First-principles data

According to GFN1-xTB (tight binding), B2NP (P-4m2) ([001] axis strained uniaxially by -1%) has an energy relative to the unstrained cell of 1.080 meV/atom and a uniaxial stress, positive in tension of -3.883 GPa.
According to DFT (r2SCAN), La5Pt6In11 (Cmmm) has an electrons per atom (filled shells, In 5s) of 1.1, a band centre from the Fermi level (filled shells, In 5s) of -6.02 eV, an electrons per atom (filled shells, In 5p) of 2.0 and a band centre from the Fermi level (filled shells, In 5p) of -3.10 eV.
At the DFT (r2SCAN) level, lanthanum rhodium germanide (La5RhGe2) (Pbam) shows a shear modulus of 21.6 GPa, a Young's modulus of 57.0 GPa, a Poisson ratio of 0.32, a density of 6.69 g/cm³, a hydrostatic bulk modulus of 50.0 GPa and a universal anisotropy index of 0.68.
At the MACE-MPA-0 (machine-learned potential) level, PdIn2 intermetallic (I4/mcm) shows a shear modulus (Hill average) of 25.15 GPa, a Young's modulus (Hill average) of 67.11 GPa, an elastic constant C11 of 104.4 GPa, an elastic constant C12 of 62.35 GPa, an elastic constant C13 of 44.82 GPa and an elastic constant C33 of 97.25 GPa.
According to r²SCAN+rVV10, lithium thallium rhodium chloride (LiTl2RhCl6) (P-3m1) has a mean Bader basin volume (Li) of 3.4 Å³, a mean Bader basin volume (Tl) of 30.5 Å³, a mean Bader basin volume (Rh) of 12.9 Å³ and a mean Bader basin volume (Cl) of 26.6 Å³.
At the DFT (r2SCAN) level, LaFe2Al8 intermetallic (Pbam) shows a largest spin moment within a sphere of 1.73 μB and a best other order less best altermagnet of -18 meV per magnetic atom.
At the r²SCAN with spin–orbit coupling level, TiV5Mn6 (Cmmm) shows a magnetic anisotropy constant of 0.033 MJ/m³, a magnetic anisotropy energy of 0.0030 meV per magnetic atom and a spin magnetisation of 0.15 T.
At the DFT (LDA) level, a Ge atom occupying a Sn lattice site in Cu3Au-type Ni3Sn (1-in-8 replacement) (remark: doubtful: it includes the strain energy of another functional's geometry) shows a substitution energy of -0.44 eV.
At the r²SCAN+U level, strontium vanadium tungsten oxide (Sr2VWO6) (Fm-3m) (remark: has imaginary modes; without LO-TO splitting) shows a highest zone-center phonon of 769 cm-1.
At the PET-MAD-S 1.6 (machine-learned potential) level, K4Na2PBi (P-6m2) (remark: without LO-TO splitting) shows a highest zone-center phonon of 176 cm-1.
At the r²SCAN with spin–orbit coupling level, electrons in CdBeS2 (I-42d) shows a Seebeck coefficient at 300 K (doping 1e+18 per cm³) of -333 μV/K, a Seebeck coefficient at 300 K (doping 1e+19 per cm³) of -152 μV/K and a Seebeck coefficient at 300 K (doping 1e+20 per cm³) of -43 μV/K.
According to DFT (r2SCAN), cesium sodium mercury fluoride (CsNa3Hg4F12) (Im-3) has a r2SCAN gap without the coupling of 1.69 eV.
At the DFT (r2SCAN) level, barium lanthanum silver sulfide (Ba2LaAg5S6) (C2/m) shows a rms displacement at 298 K (Ag, a) of 0.161 Å, a rms displacement at 298 K (Ag, b) of 0.155 Å, a rms displacement at 298 K (Ag, c) of 0.123 Å, a rms displacement at 298 K (Ba, a) of 0.106 Å, a rms displacement at 298 K (Ba, b) of 0.096 Å and a rms displacement at 298 K (Ba, c) of 0.112 Å.
At the r²SCAN with spin–orbit coupling level, Hf5Mn4Ni intermetallic (P4/mmm) shows a magnetic anisotropy constant of 8.09 MJ/m³ and a magnetic anisotropy energy of 4.2 meV per magnetic atom.
At the HSE06 with spin–orbit coupling level, silver bismuth indium sulfide (AgBi2InS5) (Cmc21) shows a undoped Seebeck coefficient (a, 900 K) of -180 μV/K, a undoped Seebeck coefficient (b, 900 K) of -359 μV/K and a undoped Seebeck coefficient (c, 900 K) of -589 μV/K.
According to r²SCAN with spin–orbit coupling, p-type conduction in nickel phosphide (NiP) (Pbca) (remark: The undoped crystal's own electrons and holes change the coefficient by 10 μV/K or more up to 10²¹ per cm³ at 300 K, up to 10²¹ at 600 K and up to 10²¹ at 900 K, and the second set's often at heavier doping and lower temperature too. Those values, of which some even have their sign reversed, hang on the overlap, and on giving electrons and holes the same relaxation time. r2SCAN can close a real gap. HSE06 gives these bands no gap) has a Seebeck coefficient at 300 K (doping 1e+18 per cm³) of -4 μV/K, a Seebeck coefficient at 300 K (doping 1e+19 per cm³) of -4 μV/K, a Seebeck coefficient at 300 K (doping 1e+20 per cm³) of -4 μV/K and a Seebeck coefficient at 300 K (doping 1e+21 per cm³) of -1 μV/K.
According to r²SCAN shifted to the HSE06 gap, barium beryllium uranium sulfide (BaBeUS4) (P21/m) has a refractive index at long wavelengths of 2.44, an electronic permittivity of 5.97, a refractive index at 589 nm of 2.75, a birefringence at long wavelengths of 0.083, a birefringence at 589 nm of 0.313 and an onset of direct absorption at 1 per μm of 2.03 eV.
At the DFT (LDA) level, Cd2HfO4 (C2/m) shows a hole mass (harmonic mean over directions) of 1.517 m_e.
According to DFT (r2SCAN), the (101) surface of barium tantalum oxide (Ba2TaO4) (I4/mmm) (half a layer of O termination above Ba) has a tensile surface stress averaged over directions of 1.6 N/m.
At the r²SCAN+U level, YCo(BO3)2 (P2/c) shows a volume of 10.4 Å³/atom.
According to DFT (r2SCAN), NbAlB (Cmcm) has a states at the Fermi level of 0.38 per eV per atom.
According to r²SCAN+rVV10, Ba2CdP2 (Cmc21) has a nearest neighbours (Cd–P) of 2.66 Å and a nearest neighbours (Ba–P) of 3.11 Å.
According to PET-OMat-S (machine-learned potential), Ni3Sn4 intermetallic (C2/m) (+1.2% shear, axes [010] and [100]) has a lowest optical phonon at the zone centre (negative if imaginary) of 93.85 cm⁻¹.
At the r²SCAN+rVV10 level, rubidium technetium bromide (RbTcBr5) (C2/c) shows a hole density of states mass of 7.2 m_e, an effective density of valence states at 300 K of 4.9e+20 per cm³ and a distance to the next valence band of its spin of 0.00 eV.